Computed values

## SrAg3In2 [P63/mmc]
r2SCAN meta-GGA results
reflectance (λ = 450 nm): 61 %
reflectance (λ = 550 nm): 62 %
reflectance (λ = 633 nm): 68 %
reflectance (λ = 650 nm): 69 %

## MgCrZn4 [F-43m]
r2SCAN meta-GGA results
magnetic moment: 0.68 μ_B/atom

## CeTiGe3 [Pbcm, orthorhombic]
the learned potential PET-OMATPES, at its own relaxed structure and not DFT's results
mean atomic volume of the MLFF-optimized structure: 20.64 Å3/atom
formation energy from a machine learning potential at its own optimized geometries: -0.517 eV per atom
MLIP energy above competing phases (MLIP-relaxed structures): 213 meV/atom

## Sr3(BO3)P [P63/mmc], Li on Sr's site, site 4f at 1/3 2/3 0.6, in the growth that favours it most
r2SCAN with HSE06 band edges results
remark: further charges may be stable
defect formation energy ΔH_D,q (q = 0, E_F = E_V): 1.34 eV
defect formation energy ΔH_D,q (q = -1, E_F = E_V): 2.12 eV

## PbS [Pm-3m]
r2SCAN meta-GGA results
K: 63 GPa
experiment: PbS (galena, Fm-3m): bulk modulus = 52.88 GPa (298 K)

## NbSnS3Se [Pm]
r2SCAN+rVV10 results
average distance from the Nb site to its 6 nearest neighbors: 2.531 Å

## Ca4Se3S [P4/mmm, tetragonal], 300 K
r2SCAN+rVV10 results
lattice thermal conductivity (κ_l) along [100]: 14 W m⁻¹ K⁻¹
lattice thermal conductivity along the b axis: 14 W m⁻¹ K⁻¹
lattice thermal conductivity along [001]: 10 W m⁻¹ K⁻¹

## IrPt4 [I4/m], -2% uniaxial strain along [110]
r2SCAN meta-GGA results
lowest zone-centre optic mode frequency (negative when imaginary): 97.06 1/cm

## tin(100) [I41/amd] contact to calcium fluoride (111) [Fm-3m]
r2SCAN+rVV10 with HSE06 band edges results
remark: this method failed a lab check: a barrier's change between two metals on one substrate
Schottky barrier Φ_n: 3.73 eV
Schottky barrier Φ_p: 5.77 eV

## LaGaSe2 [Pmn21, orthorhombic]
r2SCAN meta-GGA results
lowest zone-centre optic mode frequency (negative when imaginary): 46.39 1/cm

## AgTaO3 (silver tantalate) [R-3c, rhombohedral]
r2SCAN meta-GGA results
elastic stiffness constant C11: 312 GPa
elastic stiffness constant C12: 115 GPa
elastic stiffness constant C13: 150 GPa
elastic stiffness constant C33: 292 GPa
elastic stiffness constant C44: 80.9 GPa
elastic stiffness constant C14: -28.6 GPa

## YNi4Ga [Cmmm]
PET-OMat-S (machine-learned potential) results
bulk modulus B: 141 GPa

## LaCu2Ga2 [I4/mmm, tetragonal]
r2SCAN meta-GGA results
smallest copper–copper separation d_min: 2.50 Å
d_NN(Cu–Ga): 2.50 Å
d_NN(La–Cu): 3.22 Å

## Bi4Nb2O11 [P-1, triclinic], (010) slab, top layer BiO, then O, from the bulk band edges
r2SCAN meta-GGA results
CBM depth below vacuum: 3.03 eV

## NbPtAl [P63/mmc, hexagonal]
r2SCAN meta-GGA results
optical absorption per unit volume of a small spherical particle in water between 400 and 700 nm: 14 μm²/μm³
optical absorption per unit volume of a small spherical particle in water between 700 and 1350 nm: 4.0 μm²/μm³

## SiB6 (silicon hexaboride) [R-3m, rhombohedral]
r2SCAN meta-GGA results
formation energy: 0.05 eV per atom
experiment: SiB6 (phase not stated): formation enthalpy = -122 kJ/mol